Crystal; Symmetry; Method; Remark; Result
BrPdS; C2/m, monoclinic; r2SCAN+rVV10; -; "unit-cell volume (Z = 4) 274.1 Å³; volume per atom 22.84 Å³"
C4MoNbTa2; R3m, rhombohedral; PET-OMat-S (machine-learned potential); -; unit-cell volume (hexagonal axes, 24 atoms) 265.9 Å³
MgMnSe2; Cm, monoclinic; PET-OMat-S (machine-learned potential); not the ground state; "unit-cell volume 420.7 Å³; number of atoms in the cell 16"
AgI4Li3; Pc, monoclinic; DFT (r2SCAN); -; "unit-cell volume 536.4 Å³; number of formula units Z 2"
CuIn6NiPd4; I4/mmm, tetragonal; SevenNet-0 (machine-learned potential); -; unit-cell volume (24 atoms) 419.2 Å³
protactinium tetrachloride (PaCl4); I4_1/amd, tetragonal; DFT (r2SCAN); -; unit-cell volume (Z = 4) 540.8 Å³
Co3MoNbRu; R3m, rhombohedral; PET-OMat-S (machine-learned potential); -; unit-cell volume (hexagonal axes, 18 atoms) 235.8 Å³
SiC3; P31m; DFT-LDA; -; "unit-cell volume 93.72 Å³; number of formula units Z 3; volume per atom 7.810 Å³"